Simulation summary

SrSnSeS [No. 8]
functional: DFT (PBEsol)
unit cell volume: 433.7 Å³
number of formula units Z: 4
volume per atom: 27.11 Å³